Calculated properties

monoclinic Sc$_{4}$Bi$_{2}$SbTe [P2/m] by r²SCAN+rVV10 => n(Sc 3d) per atom summed over filled states 1.8, centre of gravity of the occupied Sc 3d states with respect to the Fermi energy -2.63 eV, n(Bi 6s) per atom summed over filled states 1.7, centre of gravity of the occupied Bi 6s states with respect to the Fermi energy -11.43 eV, n(Bi 6p) per atom summed over filled states 4.0, centre of gravity of the occupied Bi 6p states with respect to the Fermi energy -2.86 eV
tetragonal Ba$_{2}$MgAg$_{3}$Sb$_{4}$ [P$\bar{4}$m2] by r²SCAN+rVV10 => n(Sb 5p) per atom summed over filled states 4.3, centre of gravity of the occupied Sb 5p states with respect to the Fermi energy -2.84 eV
monoclinic Mn$_{2}$PdO$_{6}$ [C2/m] by r²SCAN+U+rVV10 => n(Mn 3d) per atom summed over filled states 4.8, centroid of the occupied Mn 3d PDOS (E$_{VBM}$ = 0) -4.05 eV, n(Pd 4d) per atom summed over filled states 7.9, centroid of the occupied Pd 4d PDOS (E$_{VBM}$ = 0) -3.67 eV, n(O 2p) per atom summed over filled states 4.8, centroid of the occupied O 2p PDOS (E$_{VBM}$ = 0) -3.13 eV
orthorhombic Ba$_{2}$SrBi$_{2}$ [Cmc2$_{1}$] by r²SCAN+rVV10 => n(Ba 5p) per atom summed over filled states 6.0, centroid of the occupied Ba 5p PDOS (E$_{VBM}$ = 0) -13.68 eV, n(Bi 6s) per atom summed over filled states 1.8, centroid of the occupied Bi 6s PDOS (E$_{VBM}$ = 0) -9.43 eV, n(Bi 6p) per atom summed over filled states 4.9, centroid of the occupied Bi 6p PDOS (E$_{VBM}$ = 0) -0.87 eV